When ZrRuZnSn [F-43m] is calculated with r2SCAN+rVV10, the calculated band-gap energy is 0.08 eV. We ran HSE06 on In2Ti2O7 [C2/m] ((001) in-plane biaxial strain of -1%) and found that its calculated band-gap energy is 4.91 eV. When a random substitutional alloy of CdSe0.486S0.514 [F-43m] is calculated with HSE06, the calculated band-gap energy is 1.79 eV. When LaOsSi [P4/nmm] is calculated with r2SCAN, the calculated band-gap energy is 0.00 eV. We ran r2SCAN+U+rVV10 on CuMnVO4 [Cmcm] and found that its calculated band-gap energy is 1.82 eV. When SrRh2B2N [I4/mmm] (under 5 GPa pressure) is calculated with HSEsol, the calculated band-gap energy is 0.00 eV. We ran HSE06 on Lu2Cr7N9 [R-3] and found that its calculated band-gap energy is 2.32 eV. When Tl2ZnMnBr6 [I4] is calculated with r2SCAN+U+rVV10, the calculated band-gap energy is 2.70 eV. We ran HSE06 on CeNdH2Br4 [P-6m2] (remark: 4f levels left out) and found that its calculated band-gap energy is 4.06 eV. When alpha-Sr3(PO4)2 [R-3m] is calculated with HSE06, the calculated band-gap energy is 7.44 eV. When LiCo2Si [Fm-3m] (keeping the MnCo2Si lattice) is calculated with r2SCAN, the calculated band-gap energy is 0.00 eV. When Pb2H3Cl [P-3m1] is calculated with HSE06, the calculated band-gap energy is 0.41 eV. We ran HSE06 on GaBP2 [P3m1] ([1-100] axis strained uniaxially by -1%) and found that its calculated band-gap energy is 0.91 eV. When K3Mg2AsO6 [C2/m] is calculated with HSE06, the calculated band-gap energy is 4.88 eV. We ran HISS+SOC on Hf3BN2 [Immm] and found that its calculated band-gap energy is 0.00 eV. When AlInGaBAs4 [Pm] is calculated with HSE06, the calculated band-gap energy is 0.93 eV. We ran HSE06 on Ca3Hf2Se7 [I4/mmm] and found that its calculated band-gap energy is 0.52 eV. We ran r2SCAN on CePaS3 [Pnma] and found that its calculated band-gap energy is 0.00 eV. When Y2LuAlO6 [R-3] is calculated with r2SCAN0+SOC, the calculated band-gap energy is 6.99 eV. We ran HSE06 on Li2AlRhO4 [C2/m] and found that its calculated band-gap energy is 3.68 eV. We ran r2SCAN on Sc5CoAu4 [P4/mmm] and found that its calculated band-gap energy is 0.00 eV. We ran HSE06 on KLi3U4S12 [Im-3] and found that its calculated band-gap energy is 2.22 eV. We ran HSE06 on ScZrN [P3m1] and found that its calculated band-gap energy is 0.00 eV. When ZnMoPt6 [P4/mmm] (keeping the MgMoPt6 lattice) is calculated with r2SCAN, the calculated band-gap energy is 0.00 eV.